Calculated properties

Within r2SCAN, Ca2Na2N in P-3m1, trigonal is found to have an enthalpy of formation of -0.53 eV per atom.

Within HSE06, elpasolite GaKRb2F6 is found to have an enthalpy of formation of -2.93 eV per atom.

NbLa3S6 in R-3c, rhombohedral (ISPIN = 1) was studied in r2SCAN+rVV10, where its enthalpy of formation equals -2.08 eV per atom.

Within PBEsol, ordered Sc0.5Al0.5N in P3m1, trigonal is found to have an enthalpy of formation of -1.57 eV per atom.

Be2Ta3 in P4/mbm, tetragonal was studied in r2SCAN, where its enthalpy of formation equals -0.20 eV per atom.

Within HSE06, SrAcCuSe3 in Cmcm is found to have an enthalpy of formation of -1.78 eV per atom.

Within PBE, IrOs in Pmma, orthorhombic is found to have an enthalpy of formation of 0.02 eV per atom.

Na3OCl in R-3 was studied in r2SCAN, where its enthalpy of formation equals -1.61 eV per atom.

Within r2SCAN+rVV10, NaAsH2 in C2 is found to have an enthalpy of formation of -0.20 eV per atom.

InNaK2P2 in Ibam, orthorhombic was studied in r2SCAN+rVV10, where its enthalpy of formation equals -0.58 eV per atom.

Within r2SCANh, Ca6GaN5 in P63/mcm is found to have an enthalpy of formation of -0.96 eV per atom.

Within PBE, USb2O6 in C2/m, monoclinic is found to have an enthalpy of formation of -2.08 eV per atom.

BePb2O3 in R32, rhombohedral was studied in r2SCAN, where its enthalpy of formation equals -1.71 eV per atom.

CuLi2CsF5 in C2/c, monoclinic was studied in r2SCAN, where its enthalpy of formation equals -2.58 eV per atom.

Cu3BSe3 in R3, rhombohedral was studied in r2SCAN, where its enthalpy of formation equals -0.02 eV per atom.

Within r2SCAN, antiperovskite Fe3SnN in Pm-3m is found to have an enthalpy of formation of 0.08 eV per atom.

Within r2SCAN+rVV10, half-Heusler ScNiBi in F-43m is found to have an enthalpy of formation of -0.71 eV per atom.

Within r2SCAN+rVV10, PdBrCl in P21/m is found to have an enthalpy of formation of -0.52 eV per atom.

Al3Li3Se4S2 in Fdd2, orthorhombic was studied in r2SCANh, where its enthalpy of formation equals -1.37 eV per atom.

Within rev-vdW-DF2, P2H3I3 in Cm, monoclinic is found to have an enthalpy of formation of -0.03 eV per atom.

CuZn3AlTe5 in C2221 was studied in r2SCAN, where its enthalpy of formation equals -0.51 eV per atom.

LiGe in P4/mmm, tetragonal was studied in PBEsol, where its enthalpy of formation equals -0.30 eV per atom.

Within PBEsol, ReNb3 in Immm, orthorhombic is found to have an enthalpy of formation of -0.19 eV per atom.

BiAu2 in Fd-3m, cubic was studied in PBE (remark: doubtful: it includes the strain energy of another functional's geometry), where its enthalpy of formation equals -0.05 eV per atom.